Simulation summary

[HSE] B2AsP [P-4m2], 1 + 1 superlattice (remark: doubtful): conduction-band effective mass = 0.40 m_e
[r²SCAN+rVV10] C₁₆H₂₂O₂ [P-1]: average Bader volume of C = 9.3 Å^3, average Bader volume of H = 6.5 Å^3, average Bader volume of O = 15.8 Å^3
[HSE] MnCs₂F₅ [P4/mmm]: volume per atom = 22.4 Å3/atom
[r²SCAN] CoHf₂As₂ [P6₃/mmc]: bare conduction-electron plasma energy Ep = 2.77 eV, minimum unscreened plasma energy over polarizations = 2.43 eV, energy of the lowest plasmon mode = 19.88 eV, solar-weighted absorptance of an optically thick sample = 46 %, light transmittance τv of a 10 nm layer = 22 %, width of the energy range where the principal components of Re ε differ in sign = 0.00 eV